* Sc2CaO4 (Cmcm, No. 63), calculated at 600 K: DFT (r2SCAN) median mean free path Λ of thermal energy carriers 8.5 nm, median phonon group velocity (heat-carrying modes) 4.2 km s⁻¹, median relaxation time of heat-carrying phonons 1.9 ps
* CeSI (Pbca, No. 61), calculated at 600 K: r2SCAN+rVV10 median mean free path Λ of thermal energy carriers 4.0 nm, median phonon group velocity (heat-carrying modes) 1.5 km s⁻¹, median relaxation time of heat-carrying phonons 3.3 ps
* 51R-SiC (R3m), at 600 K: DFT (r2SCAN) median mean free path Λ of thermal energy carriers 150 nm, median phonon group velocity (heat-carrying modes) 6.6 km s⁻¹, median relaxation time of heat-carrying phonons 15 ps
* Al2NiS4 (P4_122, No. 91), calculated at 600 K: DFT (r2SCAN) median mean free path Λ of thermal energy carriers 69 nm, median phonon group velocity (heat-carrying modes) 4.2 km s⁻¹, median relaxation time of heat-carrying phonons 14 ps
* NbCoCa2O6 (P2_1/c, No. 14), calculated at 300 K: r2SCAN+U median mean free path Λ of thermal energy carriers 56 nm, median phonon group velocity (heat-carrying modes) 4.1 km s⁻¹, median relaxation time of heat-carrying phonons 10 ps
* Y2CaO4 (Cmcm, No. 63), calculated at 300 K: DFT (r2SCAN) median mean free path Λ of thermal energy carriers 8.6 nm, median phonon group velocity (heat-carrying modes) 3.4 km s⁻¹, median relaxation time of heat-carrying phonons 2.6 ps
* Mg3HgO4 (Pmn21), at 300 K: DFT (r2SCAN) median mean free path Λ of thermal energy carriers 50 nm, median phonon group velocity (heat-carrying modes) 2.4 km s⁻¹, median relaxation time of heat-carrying phonons 36 ps
* Ag2CaO4 (I4_1/a, No. 88), calculated at 600 K: DFT (r2SCAN) median mean free path Λ of thermal energy carriers 22 nm, median phonon group velocity (heat-carrying modes) 2.9 km s⁻¹, median relaxation time of heat-carrying phonons 7.5 ps
* Rb3BP2 (C2/c, No. 15), calculated at 300 K: r2SCAN+rVV10 median mean free path Λ of thermal energy carriers 17 nm, median phonon group velocity (heat-carrying modes) 1.9 km s⁻¹, median relaxation time of heat-carrying phonons 8.9 ps
* AlFeMgO4 (P4_122, No. 91), calculated at 300 K: r2SCAN+U median mean free path Λ of thermal energy carriers 160 nm, median phonon group velocity (heat-carrying modes) 5.1 km s⁻¹, median relaxation time of heat-carrying phonons 23 ps
* GaLaOS2 (Pbcm, No. 57), calculated at 600 K: DFT (r2SCAN) median mean free path Λ of thermal energy carriers 6.2 nm, median phonon group velocity (heat-carrying modes) 2.5 km s⁻¹, median relaxation time of heat-carrying phonons 2.8 ps
* BeZn2MgO4 (I-42m, No. 121), calculated at 600 K: DFT (r2SCAN) median mean free path Λ of thermal energy carriers 27 nm, median phonon group velocity (heat-carrying modes) 3.6 km s⁻¹, median relaxation time of heat-carrying phonons 7.1 ps
* Sn2Se3 (Cc, No. 9), calculated at 300 K: r2SCAN+rVV10 median mean free path Λ of thermal energy carriers 6.7 nm, median phonon group velocity (heat-carrying modes) 1.3 km s⁻¹, median relaxation time of heat-carrying phonons 4.8 ps
* L12 SnNi3, calculated at 600 K: DFT (r2SCAN) median mean free path Λ of thermal energy carriers 5.5 nm, median phonon group velocity (heat-carrying modes) 2.5 km s⁻¹, median relaxation time of heat-carrying phonons 2.2 ps
* Ba2CoMoO6 (Fm-3m), at 600 K: r2SCAN+U median mean free path Λ of thermal energy carriers 11 nm, median phonon group velocity (heat-carrying modes) 2.9 km s⁻¹, median relaxation time of heat-carrying phonons 3.8 ps
* α-TiNBr (Pmmn), at 300 K: r2SCAN+rVV10 median mean free path Λ of thermal energy carriers 37 nm, median phonon group velocity (heat-carrying modes) 3.3 km s⁻¹, median relaxation time of heat-carrying phonons 13 ps
* Mg14NiVO16 (P4/mmm), at 300 K: r2SCAN+U median mean free path Λ of thermal energy carriers 200 nm, median phonon group velocity (heat-carrying modes) 5.9 km s⁻¹, median relaxation time of heat-carrying phonons 35 ps
* Sn9TiO20 (C2/m, No. 12), calculated at 300 K: DFT (r2SCAN) median mean free path Λ of thermal energy carriers 74 nm, median phonon group velocity (heat-carrying modes) 3.7 km s⁻¹, median relaxation time of heat-carrying phonons 19 ps
* AlNiMnTi (F-43m, No. 216), calculated at 600 K: DFT (r2SCAN) median mean free path Λ of thermal energy carriers 17 nm, median phonon group velocity (heat-carrying modes) 3.6 km s⁻¹, median relaxation time of heat-carrying phonons 6.2 ps
* NaS2 (I-42d, No. 122), calculated at 300 K: DFT (r2SCAN) median mean free path Λ of thermal energy carriers 8.6 nm, median phonon group velocity (heat-carrying modes) 2.0 km s⁻¹, median relaxation time of heat-carrying phonons 3.2 ps
* ordered Ge0.75Si0.25 (P-4m2, No. 115), calculated at 600 K: DFT (r2SCAN) median mean free path Λ of thermal energy carriers 190 nm, median phonon group velocity (heat-carrying modes) 2.9 km s⁻¹, median relaxation time of heat-carrying phonons 55 ps
* In2Si2O7 (Fd-3m), at 600 K: DFT (r2SCAN) median mean free path Λ of thermal energy carriers 0.86 nm, median phonon group velocity (heat-carrying modes) 2.9 km s⁻¹, median relaxation time of heat-carrying phonons 0.37 ps
* LaAcO2Te (I4mm), at 600 K: DFT (r2SCAN) median mean free path Λ of thermal energy carriers 12 nm, median phonon group velocity (heat-carrying modes) 2.1 km s⁻¹, median relaxation time of heat-carrying phonons 6.2 ps
* 1T''-NbTe2, calculated at 600 K: r2SCAN+rVV10 median mean free path Λ of thermal energy carriers 17 nm, median phonon group velocity (heat-carrying modes) 1.8 km s⁻¹, median relaxation time of heat-carrying phonons 9.7 ps